Computed values

formula & space group & system & method & result \\
\hline
CsPrS2 & R-3m & interstitial S, in the growth that favours it most & r2SCAN+rVV10 with HSE06 band edges & formation energy with Fermi level at valence band top (charge +4) 0.66 eV; formation energy with Fermi level at valence band top (charge +3) 0.19 eV; formation energy with Fermi level at valence band top (charge +2) -0.06 eV; formation energy with Fermi level at valence band top (charge +1) 0.72 eV; formation energy with Fermi level at valence band top (charge 0) 1.21 eV; formation energy with Fermi level at valence band top (charge -2) 6.72 eV \\
Mn3Rh2Se8 & C2/m & - & DFT-r2SCAN & elastic constant (C11) 114 GPa; elastic constant (C12) 36.3 GPa; elastic constant (C13) 20.7 GPa; elastic constant (C22) 117 GPa; elastic constant (C23) 23.4 GPa; elastic constant (C33) 49.2 GPa \\
Y$_{3}$PdCu$_{2}$ & Cmmm, #65 & - & DFT-r2SCAN & resistivity times mean free path along worst axis 15.8 ×10⁻¹⁶ Ω m² \\
magnesium metaphosphate & C2/c, #15 & electrons & HSE06+SOC & highest power factor over relaxation time (300 K) 3.0 ×10¹⁰ W/(m K² s); highest power factor over relaxation time (600 K) 8.2 ×10¹⁰ W/(m K² s); highest power factor over relaxation time (900 K) 15 ×10¹⁰ W/(m K² s) \\
Ti$_{2}$CrWMn$_{2}$ & P4mm, #99 & superlattice, 1/1 stacking & DFT-HSE06 & density of states within about 0.4 eV of the Fermi level 0.428 states/eV per atom; shear modulus (Hill average) 126.7 GPa; Young's modulus (Hill average) 321.1 GPa; Poisson's ratio (Hill average) 0.267; longitudinal speed of sound in a polycrystal 6.565 km/s; transverse speed of sound in a polycrystal 3.700 km/s \\
Ba$_{2}$Ti$_{3}$Ru$_{4}$O$_{18}$ & P2$_{1}$/c, #14 & - & DFT-r2SCAN & field gradient Vzz (Ba) 3.85 ×10²¹ V/m²; field gradient's asymmetry (Ba) 0.98; quadrupole coupling size (Ba) 22.0 MHz; highest NQR line (Ba) 12.6 MHz \\
CaAu$_{6}$In & Amm2, #38 & - & DFT-r2SCAN & reflectance (450 nm) 59 %; reflectance (550 nm) 77 %; reflectance (633 nm) 81 %; reflectance (650 nm) 82 % \\
Sc$_{5}$Co (021) surface & Cmcm, #63 & - & DFT-r2SCAN & surface energy 1.20 J/m2 \\
Tl$_{2}$GeI$_{2}$Cl$_{2}$ & I4/mmm, #139 & - & r2SCAN+rVV10 & energy above hull 17 meV/atom; cohesive energy 2.88 eV/atom; density 5.80 g/cm³; formation energy with spin-orbit coupling -0.777 eV/atom \\
tin telluride & Cmcm, #63 & - & r2SCAN+rVV10 & states at Fermi level with spin-orbit coupling 0.012 per eV per atom \\
Y$_{3}$LuSc$_{4}$In$_{2}$N$_{10}$ & C2, #5 & - & MACE-MPA-0 (machine-learned potential) & bulk modulus 178 GPa \\
RbMnSn$_{2}$Cl$_{8}$ & P$\bar{1}$, #2 & - & r2SCAN+U+rVV10 & magnetisation 0.14 T \\